Computed values

Ba3 Bi2 O9 Sc1 (No. 164); DFT (r2SCAN); T_lum (film thickness 10 nm): 78 %; hyperbolic spectral bandwidth Δ(ħω): 0.49 eV; mean interband ε″ (800–2500 nm): 0.30
Au1 Ba1 Ca2 Sr1 (No. 123); DFT (r2SCAN); T_lum (film thickness 10 nm): 56 %; hyperbolic spectral bandwidth Δ(ħω): 0.00 eV; mean interband ε″ (800–2500 nm): 29
Hg1 Li4 Mg2 Tl1 (No. 115); DFT (r2SCAN); T_lum (film thickness 10 nm): 56 %; hyperbolic spectral bandwidth Δ(ħω): 0.00 eV; mean interband ε″ (800–2500 nm): 22
TiSbS4 (C2/m); r²SCAN+rVV10; T_lum (film thickness 10 nm): 59 %; hyperbolic spectral bandwidth Δ(ħω): 0.48 eV; mean interband ε″ (800–2500 nm): 4.8
Au2 Ba2 Ga1 (No. 12); DFT (r2SCAN); T_lum (film thickness 10 nm): 45 %; hyperbolic spectral bandwidth Δ(ħω): 0.00 eV; mean interband ε″ (800–2500 nm): 35
K2 S1 Te1 Tl1 (No. 11); r²SCAN+rVV10; T_lum (film thickness 10 nm): 76 %; hyperbolic spectral bandwidth Δ(ħω): 1.42 eV; mean interband ε″ (800–2500 nm): 0.53
N3 S2 Se1 Y6 (No. 12); DFT (r2SCAN); T_lum (film thickness 10 nm): 74 %; hyperbolic spectral bandwidth Δ(ħω): 0.33 eV; mean interband ε″ (800–2500 nm): 6.5
C2 Rh1 Sr1 (No. 38); DFT (r2SCAN); T_lum (film thickness 10 nm): 29 %; hyperbolic spectral bandwidth Δ(ħω): 0.76 eV; mean interband ε″ (800–2500 nm): 2.4
Ca5 Zn1 (No. 123); DFT (r2SCAN); T_lum (film thickness 10 nm): 63 %; hyperbolic spectral bandwidth Δ(ħω): 0.00 eV; mean interband ε″ (800–2500 nm): 20
As2 Bi1 Ca2 (No. 127); r²SCAN+rVV10; T_lum (film thickness 10 nm): 30 %; hyperbolic spectral bandwidth Δ(ħω): 0.39 eV; mean interband ε″ (800–2500 nm): 29
Al1 Sc1 Zn1 (No. 187); DFT (r2SCAN); T_lum (film thickness 10 nm): 35 %; hyperbolic spectral bandwidth Δ(ħω): 0.00 eV; mean interband ε″ (800–2500 nm): 26
Ag2 Au1 Ca5 (No. 140); DFT (r2SCAN); T_lum (film thickness 10 nm): 49 %; hyperbolic spectral bandwidth Δ(ħω): 0.00 eV; mean interband ε″ (800–2500 nm): 37
Ag1 Ca2 (No. 62); DFT (r2SCAN); T_lum (film thickness 10 nm): 57 %; hyperbolic spectral bandwidth Δ(ħω): 0.00 eV; mean interband ε″ (800–2500 nm): 29
As1 K1 Se3 Tl1 (No. 59); r²SCAN+rVV10; T_lum (film thickness 10 nm): 67 %; hyperbolic spectral bandwidth Δ(ħω): 1.26 eV; mean interband ε″ (800–2500 nm): 1.4
F1 Hg1 In1 (No. 129); DFT (r2SCAN); T_lum (film thickness 10 nm): 26 %; hyperbolic spectral bandwidth Δ(ħω): 0.36 eV; mean interband ε″ (800–2500 nm): 0.48
As1 La8 S4 Se3 (No. 166); r²SCAN+rVV10; T_lum (film thickness 10 nm): 78 %; hyperbolic spectral bandwidth Δ(ħω): 0.00 eV; mean interband ε″ (800–2500 nm): 17
Cu1 La1 P1 (No. 187); DFT (r2SCAN); T_lum (film thickness 10 nm): 30 %; hyperbolic spectral bandwidth Δ(ħω): 0.00 eV; mean interband ε″ (800–2500 nm): 7.4
Ac1 F8 Pd2 (No. 71); DFT (r2SCAN); T_lum (film thickness 10 nm): 81 %; hyperbolic spectral bandwidth Δ(ħω): 1.93 eV; mean interband ε″ (800–2500 nm): 1.3
Ag1 Ba6 Zn5 (No. 65); DFT (r2SCAN); T_lum (film thickness 10 nm): 36 %; hyperbolic spectral bandwidth Δ(ħω): 0.00 eV; mean interband ε″ (800–2500 nm): 20
Au3 Ba4 (No. 12); DFT (r2SCAN); T_lum (film thickness 10 nm): 60 %; hyperbolic spectral bandwidth Δ(ħω): 0.00 eV; mean interband ε″ (800–2500 nm): 27
La4 N1 S3 (No. 139); DFT (r2SCAN); T_lum (film thickness 10 nm): 84 %; hyperbolic spectral bandwidth Δ(ħω): 0.00 eV; mean interband ε″ (800–2500 nm): 3.0